Calculated properties

Calculations on CsTlSnO3 in C2/c, No. 15 with r2SCAN yield a unit cell volume (Z = 4) of 531.6 Å³ and a volume per atom of 22.15 Å³. With LDA, we obtain for Zn5S3Se2 in R3m a unit cell volume (hexagonal axes, 30 atoms) of 606.9 Å³ and a volume per atom of 20.23 Å³. With r2SCAN, we obtain for Ba2YAgO4 in P4/mmm, No. 123 a unit cell volume (8 atoms) of 161.4 Å³. Calculations on La2Al2Si3 in R-3m, No. 166 with r2SCAN yield a unit cell volume (hexagonal axes) of 507.8 Å³, a number of formula units Z of 3 and a volume per atom of 24.18 Å³. Calculations on K3NaSn3Se8 in P4/nbm, No. 125 with PBE+D3 yield a unit cell volume of 888.9 Å³ and a number of atoms in the cell of 30. With PBEsol, we obtain for Mg5Sn3(CN2)2N6 in R-3m, No. 166 a unit cell volume (hexagonal axes) of 658.2 Å³ and a number of atoms in the cell of 60. Calculations on GdCuAl2 in R-3m, No. 166 with r2SCAN yield a unit cell volume (hexagonal axes) of 652.0 Å³ and a number of formula units Z of 9. Calculations on Mg2YVO6 in Cmcm, No. 63 with PBE+U yield a unit cell volume of 545.2 Å³ and a number of formula units Z of 4. With MACE-MPA-0 (machine-learned potential), we obtain for Mg6ZnO7 in R-3m, No. 166 a unit cell volume (hexagonal axes) of 408.3 Å³ and a number of formula units Z of 3. Calculations on Ru2Ir4CoCu in C222 with MACE-MPA-0 (machine-learned potential) yield a unit cell volume (Z = 2) of 217.8 Å³. With PBEsol, we obtain for ZrCrAlC in P-6m2 a unit cell volume (8 atoms) of 111.4 Å³ and a volume per atom of 13.92 Å³. Calculations on LiTcN2 in P6_3/mmc, No. 194 with r2SCAN yield a unit cell volume (Z = 2) of 72.16 Å³. With PBEsol, we obtain for zinc-blende CuBr a unit cell volume of 173.8 Å³ and a number of atoms in the cell of 8. With PET-OMat-S (machine-learned potential), we obtain for alpha-Ga2O3 a unit cell volume (hexagonal axes) of 302.9 Å³ and a number of formula units Z of 6. Calculations on YIn2N3 in C2/c, No. 15 with r2SCAN yield a unit cell volume (24 atoms) of 320.6 Å³. With r2SCAN, we obtain for Pt5Ag in P4/mmm, No. 123 a unit cell volume of 93.47 Å³, a number of atoms in the cell of 6 and a volume per atom of 15.58 Å³.